DFT results

1. AlIn3P3As in Cm, #8: HISS unit cell volume (16 atoms) 391.5 Å³
2. ε-InSe in P-6m2, #187: PET-OMat-S+D3(BJ) (machine-learned potential) volume of the conventional unit cell 234.3 Å³, number of atoms in the cell 8, volume per atom 29.29 Å³
3. Ge3As2Te6 in Cm: rev-vdW-DF2 unit cell volume 608.1 Å³, number of formula units Z 2
4. Co4Fe8Lu in I4/mmm, #139: GGA-PBE cell volume 328.4 Å³, number of atoms in the cell 26
5. Sc3Zn2In in P4/mmm: GGA-PBEsol unit-cell volume 115.2 Å³, number of atoms in the cell 6
6. MoCuO4-III: r²SCAN conventional cell volume (Z = 2) 133.3 Å³
7. HgPbS2 in P2_1/m, #11: rev-vdW-DF2 unit cell volume (8 atoms) 200.8 Å³, volume per atom 25.11 Å³
8. PdPtCoMn in Pmmm, #47: GGA-PBEsol unit cell volume 52.97 Å³, number of atoms in the cell 4, volume per atom 13.24 Å³
9. Ga2InAsSb2 in I-4m2, #119: GGA-PBEsol cell volume V (12 atoms) 341.4 Å³
10. Mn11Nb2Hf6 in P-6m2, #187: GGA-PBEsol volume of the conventional unit cell 268.7 Å³, number of formula units Z 1
11. InHf2 in P6_3/mmc, #194: r²SCAN unit cell volume 129.4 Å³, number of formula units Z 2
12. BiGaCd2O6 in R3, #146: r²SCAN volume of the conventional unit cell (hexagonal axes) 368.9 Å³, number of atoms in the cell 30